First-principles data

cubic PtAuCu$_6$ (space group #225)
functional: revPBE
remark: doubtful: it includes the strain energy of another functional's geometry
E$_{mix}$ (ref. AuCu$_3$ and PtCu$_3$, both Pm$\bar{3}$m): -11.77 meV/atom